{"compound": "MgPtH", "space_group": "P4/mmm, #123", "method": "GGA-PBEsol", "volume [Å³ per atom]": 11.5}
{"compound": "cubic Ca2Si", "method": "PET-OMAD-S (machine-learned potential)", "volume [Å³ per atom]": 29.6}